Calculated properties

| Formula | Symmetry | Method | Result |
|---|---|---|---|
| Mg$_2$Pt$_3$Sb$_3$Ta | Cc | r²SCAN | mean Mg Bader volume 6.0 Å3; mean Ta Bader volume 15.3 Å3; mean Pt Bader volume 27.2 Å3; mean Sb Bader volume 25.8 Å3 |
| CrGeMoO$_6$ | P4$_2$nm | r2SCAN+U | mean Cr Bader volume 7.6 Å3; mean Ge Bader volume 6.1 Å3; mean Mo Bader volume 9.3 Å3; mean O Bader volume 11.4 Å3 |
| Ba$_3$PdZn | P2$_1$/m | r²SCAN | mean Ba Bader volume 36.8 Å3; mean Pd Bader volume 45.0 Å3; mean Zn Bader volume 33.8 Å3 |
| Rh$_2$SiTa | Cmcm | r²SCAN | mean Rh Bader volume 16.8 Å3; mean Ta Bader volume 13.5 Å3; mean Si Bader volume 10.5 Å3 |
| Ag$_2$Au$_2$Mg$_7$ | Imm2 | r²SCAN | mean Mg Bader volume 7.1 Å3; mean Ag Bader volume 34.9 Å3; mean Au Bader volume 45.1 Å3 |
| W6AlGe | Pm-3 | r²SCAN | mean W Bader volume 17.0 Å3; mean Al Bader volume 5.8 Å3; mean Ge Bader volume 14.8 Å3 |
| Ga$_2$O$_3$ | R$\bar{3}$ | r²SCAN | mean Ga Bader volume 7.3 Å3; mean O Bader volume 12.0 Å3 |
| HfS$_8$V$_4$ | P6$_3$/mmc | r²SCAN | mean Hf Bader volume 12.4 Å3; mean V Bader volume 9.5 Å3; mean S Bader volume 22.3 Å3 |
| YbSc3(BO3)4 | P-1 | r²SCAN | mean Yb Bader volume 12.0 Å3; mean Sc Bader volume 8.5 Å3; mean B Bader volume 1.5 Å3; mean O Bader volume 13.6 Å3 |
| La4CuAu2Sb8 | I-42m | r2SCAN+rVV10 | mean La Bader volume 22.6 Å3; mean Cu Bader volume 14.7 Å3; mean Au Bader volume 24.4 Å3; mean Sb Bader volume 31.6 Å3 |
| LaMg9Ag2 | I41/amd | r²SCAN | mean La Bader volume 30.4 Å3; mean Mg Bader volume 12.8 Å3; mean Ag Bader volume 56.0 Å3 |
| Zr2Pd2In | P4/mbm | r²SCAN | mean Zr Bader volume 14.5 Å3; mean Pd Bader volume 22.1 Å3; mean In Bader volume 23.4 Å3 |